tetragonal FeRhTi$_{4}$ (space group P4/mmm, #123), (1 1 0) slab, 8.5 Å film; DFT (PBEsol); surface energy 2.23 J/m^2
tetragonal BeGa$_{2}$GeN$_{4}$ (space group I$\bar{4}$2m, #121), (2 1 1) slab; r2SCAN meta-GGA (remark: may be polar); surface energy 2.59 J/m^2
ZnCN2 (space group I-42d), (100) surface, ending in Zn over CN2; r2SCAN meta-GGA; surface energy 0.68 J/m^2
orthorhombic Au$_{2}$Ca (space group Imma, #74), (1 2 1) slab; r2SCAN+rVV10; surface energy 0.91 J/m^2